Simulation summary

Within PBEsol, CdH12O9Te (space group R3) is found to have a volume of the unit cell (hexagonal axes) of 630.0 Å³ and a number of atoms in the cell of 69.
ClOTi (space group Pmmn) was studied in B3LYP (remark: it relaxed far from the starting structure), where its unit cell volume (6 atoms) equals 158.5 Å³.
Within SevenNet-0 (machine-learned potential), ZnN (zinc nitride) (space group F-43m) is found to have a cell volume V of 96.74 Å³ and a number of atoms in the cell of 8.
CaLaNO (space group Pbcm) was studied in r2SCAN, where its cell volume V equals 301.9 Å³, its number of formula units Z equals 4 and its volume per atom equals 18.87 Å³.
CaAl2ZrO6 (space group R32) was studied in PBEsol, where its conventional cell volume (hexagonal axes) equals 294.5 Å³ and its number of formula units Z equals 3.
Ba2SrInN (barium strontium indium nitride) (space group P4/mmm) was studied in r2SCAN, where its unit cell volume (5 atoms) equals 165.2 Å³ and its volume per atom equals 33.04 Å³.
In6IrCl10 (indium iridium chloride) (space group P-1) was studied in r2SCAN+rVV10, where its cell volume V equals 469.5 Å³ and its number of formula units Z equals 1.
Within r2SCAN+rVV10, PtTlPb (space group P4/nmm) is found to have a unit cell volume (6 atoms) of 147.5 Å³.
Within PBE, Co4W4Si7 (space group I4/mmm) is found to have a volume of the unit cell of 750.0 Å³ and a number of formula units Z of 4.
the Ga-Ni-Al compound GaNi2Al (space group Fm-3m) was studied in WC, where its volume of the unit cell (16 atoms) equals 190.6 Å³.
Tl4PbTe3 (thallium lead telluride) (space group I4/mcm) was studied in r2SCAN+rVV10, where its unit cell volume (Z = 4) equals 1034 Å³.
TmRuP (thulium ruthenium phosphide) (space group Pnma) was studied in r2SCAN, where its unit cell volume equals 196.6 Å³ and its number of atoms in the cell equals 12.
Lu (space group P63/mmc) was studied in LDA, where its unit cell volume equals 52.14 Å³, its number of atoms in the cell equals 2 and its volume per atom equals 26.07 Å³.
rock-salt IK was studied in PBE+D3(BJ), where its volume of the conventional unit cell (Z = 4) equals 343.8 Å³ and its volume per atom equals 42.97 Å³.
BrFGe (space group P21/m) was studied in r2SCAN+rVV10, where its volume of the unit cell equals 141.1 Å³, its number of atoms in the cell equals 6 and its volume per atom equals 23.51 Å³.
Within r2SCAN, NbF5 (niobium fluoride) (space group C2/c) is found to have a cell volume of 338.6 Å³ and a number of atoms in the cell of 24.
BaAu2Si (barium gold silicide) (space group R3m) was studied in r2SCAN+rVV10, where its volume of the unit cell (hexagonal axes, 12 atoms) equals 296.8 Å³.
TiSn3O5 (titanium tin oxide) (space group C2/c) was studied in r2SCAN+rVV10, where its conventional cell volume (Z = 8) equals 1205 Å³.
Within PBEsol, HfPtGe (space group Pnma) is found to have a unit cell volume of 198.3 Å³ and a number of atoms in the cell of 12.
Within PET-MAD-S 1.6 (machine-learned potential), NaLiC2 (sodium lithium carbide) (space group Imm2) is found to have a unit-cell volume of 122.4 Å³, a number of atoms in the cell of 8 and a volume per atom of 15.30 Å³.
Within r2SCAN+SOC, HfSnO4 (hafnium tin oxide) (space group C2/c) is found to have a cell volume (Z = 4) of 271.7 Å³.
the Fe-Co-Pd compound Fe3Co3Pd2 (space group P4mm) was studied in MACE-MPA-0 (machine-learned potential), where its cell volume V (Z = 1) equals 101.8 Å³.
Within HSE06+D3(BJ), Po3SeS5 (space group P1) is found to have a unit cell volume of 228.2 Å³ and a number of atoms in the cell of 9.
Within PET-MAD-S 1.6 (machine-learned potential), Ga2GeTe4 (space group I-4m2) is found to have a unit cell volume (14 atoms) of 389.4 Å³.
NaTlCl4 (sodium thallium chloride) (space group I41/a) was studied in r2SCAN+rVV10, where its volume of the conventional unit cell equals 620.6 Å³ and its number of formula units Z equals 4.
Within PBE, BIn3NP3 (space group Amm2) is found to have a unit cell volume of 314.3 Å³ and a number of formula units Z of 2.
Within PET-OMat-S (machine-learned potential), the Cu-Rh-Al compound CuRhAl3 (space group P3m1) is found to have a unit cell volume (Z = 1) of 76.68 Å³.
HfZrO4 (hafnium zirconium oxide) (space group R-3m) was studied in SevenNet-l3i5 (machine-learned potential), where its unit cell volume (hexagonal axes, 18 atoms) equals 200.5 Å³ and its volume per atom equals 11.14 Å³.
AgCrS2 (silver chromium sulfide) (space group R3m) was studied in PET-OMat-S (machine-learned potential), where its cell volume (hexagonal axes) equals 222.1 Å³, its number of formula units Z equals 3 and its volume per atom equals 18.51 Å³.
Cd2P7Si7Te2 (space group P-3) was studied in r2SCAN+rVV10, where its volume of the conventional unit cell equals 1727 Å³ and its number of atoms in the cell equals 72.
Within PBEsol, WTaNbAl9 (space group Fmm2) is found to have a unit cell volume (48 atoms) of 736.3 Å³.
V2CN (space group P-6m2) was studied in r2SCAN, where its cell volume V (4 atoms) equals 40.73 Å³.